With N12, we obtain for GeO2 (space group Ima2) a cell volume of 477.0 Å³, a number of atoms in the cell of 24 and a volume per atom of 19.87 Å³.
With r2SCAN+rVV10, we obtain for Ba4Pt2Br (space group R-3m) a cell volume V (hexagonal axes, 21 atoms) of 818.6 Å³ and a volume per atom of 38.98 Å³.
With r2SCAN, we obtain for LiBaMnAs2 (space group I-4m2) a unit cell volume (10 atoms) of 228.8 Å³ and a volume per atom of 22.88 Å³.
Calculations on rhombohedral Ag1 Au1 F6 (space group R-3) with HSE06 (remark: doubtful: two programs disagree under PBEsol) yield a unit cell volume (hexagonal axes) of 431.0 Å³, a number of atoms in the cell of 24 and a volume per atom of 17.96 Å³.
Calculations on hexagonal Al2 B2 Ca2 Mn3 Ni3 (space group P6mm) with r2SCAN yield a unit cell volume (12 atoms) of 170.2 Å³ and a volume per atom of 14.18 Å³.
Calculations on tetragonal La2 Pd4 Si1 Sn3 (space group P-4m2) with r2SCAN+SOC yield a unit cell volume of 217.2 Å³, a number of formula units Z of 1 and a volume per atom of 21.72 Å³.
With r2SCAN+D3(BJ), we obtain for trigonal Cu1 Ga1 P2 Se6 (space group P-31c) a unit cell volume (20 atoms) of 444.3 Å³.
Calculations on rhombohedral Mn1 Se2 (space group R-3m) with rev-vdW-DF2 yield a unit-cell volume (hexagonal axes) of 364.3 Å³ and a number of atoms in the cell of 18.